{"formula": "Cd4TeSe2S", "sg": "I-42m", "xc": "r²SCAN+rVV10", "density [g/cc]": 5.51, "energy relative to the most stable decomposition products [meV per atom]": 11, "E_coh per atom [eV atom⁻¹]": 2.72}
{"formula": "MgMnGa₄Se₈", "sg": "P-4", "xc": "r²SCAN+rVV10", "one-dimensional r.m.s. amplitude of vibration of magnesium atoms at 0 K [Å]": 0.060, "one-dimensional r.m.s. amplitude of vibration of manganese atoms at 0 K [Å]": 0.051, "one-dimensional r.m.s. amplitude of vibration of gallium atoms at 0 K [Å]": 0.045, "one-dimensional r.m.s. amplitude of vibration of selenium atoms at 0 K [Å]": 0.045}
{"formula": "C₇H₁₄INaO₆", "sg": "C222₁", "xc": "r²SCAN+rVV10", "bulk modulus B0 [GPa]": 13}
{"formula": "tantalum diarsenide", "sg": "C2/m", "xc": "LAK", "V/N [Å³/atom]": 19}